When tetragonal Mn2Sb [P4/nmm] is calculated with AM05 (remark: in its own antiferromagnetic order), the total spin moment is 0.00 μB/formula unit.